DFT results

Q: What does r2SCAN give for the Ti-Nb-Mo compound TiNb6Mo5 [Cmmm]?
A: The width of the energy range where the principal components of Re ε differ in sign is 0.00 eV and the average imaginary part of the interband relative permittivity (800–2500 nm) is 54.

Task: estimate the r²SCAN+rVV10 with HSE06 band edges result for an indium-site vacancy (VIn) in indium aluminum arsenide In2AlAs3 [I-4m2] (remark: further charges may be stable).
Answer: E(−1/+1) - E_VBM 0.73 eV, E_CBM - E(−1/+1) 0.39 eV, E(−3/−1) - E_VBM 0.83 eV and E_CBM - E(−3/−1) 0.29 eV

Q: What does r²SCAN+rVV10 give for C5H13ClN2O2 [P2_1]?
A: The V_zz(Cl) is -1.73 ×10²¹ V/m², the electric field gradient asymmetry η at the chlorine nucleus is 0.39, the magnitude of e²qQ/h at the Cl site is 3.41 MHz and the highest ν_NQR(Cl) is 1.75 MHz.

Q: What does r2SCAN give for a configurationally random alloy of YGe1−xCox (x = 0.25) [Cmcm]?
A: The average sphere-integrated spin moment magnitude per Y atom is 0.06 Bohr magnetons and the average sphere-integrated spin moment magnitude per Co atom is 1.53 Bohr magnetons.

Task: estimate the r²SCAN+rVV10 result for C3H6S4 [P2_1/c].
Answer: computed E_gap 3.0 eV

Task: estimate the r2SCAN result for Ti2Ag2CoCuAl2 [P-4m2] (remark: doubtful).
Answer: c44 86.82 GPa, max. atomic spin moment m_s 1.593 Bohr magnetons, orbital moment of the most magnetic element 0.058 Bohr magnetons, Poisson's ratio from the Hill-averaged bulk and shear moduli 0.366, polycrystalline longitudinal sound velocity 5.281 km s⁻¹ and polycrystalline shear wave velocity 2.427 km s⁻¹

Task: estimate the r2SCAN result for the chromium iron boride CrFeB [Fmmm].
Answer: bulk modulus 226 GPa

Task: estimate the HSE06 result for NiAs-type NbS.
Answer: lowest zone-centre optic mode frequency (negative when imaginary) 152.8 cm^-1

Q: What does PET-MAD-S 1.6 (machine-learned potential) give for a neutral B interstitial in RhIn2 [I4/mcm] (24-atom cell, Rh-rich) (remark: doubtful)?
A: The ΔE_f is 2.1 eV.

Task: estimate the r2SCAN result for Ruddlesden-Popper Sr2SnO4 [I4/mmm] (remark: has imaginary modes).
Answer: most imaginary phonon frequency -95 cm^-1, max. phonon frequency 802 cm^-1 and highest LO phonon frequency at Γ 774 cm^-1

Q: What does r2SCAN give for the (0 1 1) surface plane of chromium nitride CrN [Immm] (terminated by half a layer of Cr, with N beneath)?
A: The local magnetic moment of the topmost Cr atoms is 1.94 Bohr magnetons.

Task: estimate the r²SCAN+rVV10 result for the mercury osmium bromide HgOsBr6 [C2/c].
Answer: Hg 5d PDOS per atom integrated over occupied states 10, centre of gravity of the occupied Hg 5d states with respect to the top of the valence band -6.18 eV, Os 5d PDOS per atom integrated over occupied states 6.3, centre of gravity of the occupied Os 5d states with respect to the top of the valence band -2.79 eV, Br 4p PDOS per atom integrated over occupied states 5.3 and centre of gravity of the occupied Br 4p states with respect to the top of the valence band -2.40 eV